First-principles data

C16H17ClO2Sn (space group Cc)
functional: r2SCAN+rVV10
mean Bader basin volume V_Bader of Sn: 15.8 Å^3
mean Bader basin volume V_Bader of H: 6.9 Å^3
mean Bader basin volume V_Bader of C: 11.2 Å^3
mean Bader basin volume V_Bader of O: 15.8 Å^3
mean Bader basin volume V_Bader of Cl: 31.8 Å^3

PaPuO₆ (space group I4/m)
functional: HSE
calculated min. direct gap: 2.65 eV

Mg₂SnS₄ (space group Pnma)
functional: r²SCAN
energy above the ground-state hull: 10 meV per atom
cohesive energy (E_coh): 3.80 eV per atom
ρ_calc: 3.21 g cm⁻³
formation energy per atom including spin-orbit coupling: -1.157 eV per atom
lab value: density 3.237 g/cm³ (orthorhombic, single crystal, calculated from X-ray cell)

Ba₂P₆O₁₇ (space group P2₁)
functional: r²SCAN
mean Bader basin volume V_Bader of Ba: 24.5 Å^3
mean Bader basin volume V_Bader of P: 3.0 Å^3
mean Bader basin volume V_Bader of O: 16.9 Å^3

C₉H₆Cl₄N₄O₂ (space group P1̄)
functional: r2SCAN+rVV10
n(C 2p) per atom summed over filled states: 2.2
band center ε_2p − E_VBM of occupied C states: -6.36 eV
n(H 1s) per atom summed over filled states: 0.5
band center ε_1s − E_VBM of occupied H states: -7.93 eV
n(O 2p) per atom summed over filled states: 4.6
band center ε_2p − E_VBM of occupied O states: -4.84 eV

BaRhSO₆ (space group P312), +1.5% shear strain between [0001] and [11-20]
functional: AM05
near-Fermi-level density of states (DOS, window half-width ≈ 0.2 eV): 0.665 states/eV per atom
largest local magnetic moment (spin contribution): 0.042 μB

K₃In₂As₃ (space group Cmce)
functional: r2SCAN+rVV10
n(K 3p) per atom summed over filled states: 6.0
band center ε_3p − E_VBM of occupied K states: -14.45 eV
n(In 5s) per atom summed over filled states: 1.1
band center ε_5s − E_VBM of occupied In states: -5.53 eV
n(In 5p) per atom summed over filled states: 1.8
n(As 4s) per atom summed over filled states: 1.6

RbCdCl₃ (space group Pnma)
functional: r2SCAN+rVV10
Rb RMS displacement per axis at 0 K: 0.054 Å
Cd RMS displacement per axis at 0 K: 0.046 Å
Cl RMS displacement per axis at 0 K: 0.061 Å